Calculated properties

When barium vanadium trisulfide (space group Cmc2_1) is calculated with r²SCAN and PBEsol+U, the static permittivity is 21.7.
When double perovskite LiSm2OsO6 is calculated with r²SCAN and HSE06, the static permittivity is 18.2.
We ran r²SCAN+U and HSE06 on YFe(AsO4)2 (space group I-4m2) and found that its static permittivity is 28.4.
Experimentally, NaBrO3 (P213) has a static permittivity of 5.7 (298 K, constant stress, at 1 kHz). We ran revPBE+D3 on sodium bromate (space group P2_13) and found that its static permittivity is 6.1.